Calculated properties

r2SCAN run on MgSn4Te5 (space group R-3m), Mg 2p core level, reference: magnesium, in space group 194 finished: binding energy from the Fermi level = 50.99 eV, binding energy shift = 1.49 eV, initial state part of the shift = 1.36 eV, screening part of the shift = 0.13 eV
r2SCAN with HSE06 band edges run on YAgSe₂ (space group No. 19), Y antisite on the Ag site, in the growth limit that most favours this defect finished: formation energy with Fermi level at valence band top (charge +2) = -0.10 eV, formation energy with Fermi level at valence band top (charge 0) = 3.40 eV
r2SCAN+rVV10 run on Fm-3m TaN(100) on P4/nmm BiOBr(001) finished: shortest distance across = 2.98 Å
r2SCAN+rVV10 run on K₂ZrAs₂S₆ (space group No. 147) finished: field gradient Vzz (K) = -0.55 ×10²¹ V/m², field gradient's asymmetry (K) = 0.00, quadrupole coupling size (K) = 0.807 MHz, highest NQR line (K) = 0.403 MHz, field gradient Vzz (Zr) = -0.72 ×10²¹ V/m², field gradient's asymmetry (Zr) = 0.00
r2SCAN+rVV10 run on cubic elpasolite Cs₂KInCl₆ finished: elastic constant (C11) = 51.1 GPa, elastic constant (C12) = 8.3 GPa, elastic constant (C44) = 6.0 GPa
r2SCAN run on Ti₂N in contact with Ge (100) finished: interface energy = 0.96 J/m²
HSE06 run on PdCd (space group No. 62) finished: lowest optical phonon at the zone centre (negative if imaginary) = 61.47 cm⁻¹
r2SCAN+U run on CuPd₃O₆ (space group No. 65) finished: plasma frequency = 0.29 eV, rms Fermi velocity = 1.29 ×10⁵ m/s, resistivity times mean free path = 819 ×10⁻¹⁶ Ω m², lowest plasma frequency = 0.23 eV, highest plasma frequency = 0.35 eV, resistivity times mean free path along best axis = 554 ×10⁻¹⁶ Ω m²
r2SCAN+rVV10 shifted to the HSE06 gap run on Cs6SnCl8 (space group R-3) finished: onset of direct absorption at 1 per μm = 4.73 eV, calculated onset above band gap = 0.00 eV, onset of direct absorption at 10 per μm = 4.79 eV, direct absorption at 589 nm = 0.00 per μm, efficiency of an ideal solar cell 0.5 μm thick by direct absorption = 0.0 %
r2SCAN run on Ba₂MgNpO₆ (space group No. 225) finished: energy above hull = 0.0 meV/atom, cohesive energy = 5.95 eV/atom, density = 7.20 g/cm³, formation energy with spin-orbit coupling = -3.259 eV/atom [expt.: formation enthalpy -3096.9 kJ/mol (298.15 K)]
r2SCAN+rVV10 run on vacancy-ordered double perovskite Cs₂ZrCl₆ (110) with an orthorhombic LaRh (010) overlayer finished: shortest distance across = 2.49 Å, interface dipole = -0.764 eV
r2SCAN run on V₇Mo (space group No. 166) finished: nearest neighbours (V–V) = 2.57 Å, nearest neighbours (V–Mo) = 2.58 Å
HSE06 + spin-orbit coupling run on WSb₂O₆ (space group No. 2), negative charge carriers (e⁻) finished: Seebeck coefficient at 300 K (doping 1e+18 per cm³) = -525 μV/K, Seebeck coefficient at 300 K (doping 1e+19 per cm³) = -327 μV/K, Seebeck coefficient at 300 K (doping 1e+20 per cm³) = -132 μV/K, Seebeck coefficient at 300 K (doping 1e+21 per cm³) = -16 μV/K
M11-L run on CdZn₃Se₃Te (space group No. 160) finished: calculated band gap = 1.4 eV
r2SCAN, for the best-conducting or the mean polarisation run on LaCoSiN (space group No. 129) (remark: above a zero of ε1 at 2.04 eV that is too damped to count) finished: energy of the lowest plasmon for the best-conducting or the mean polarisation = 13.90 eV
HSE06 run on Ir₃Fe₃Cu₂ (space group No. 65), -1.2% isotropic strain within the (001) plane (remark: doubtful) finished: energy relative to the unstrained cell = 4.152 meV/atom, mean in-plane stress, positive in tension = -4.286 GPa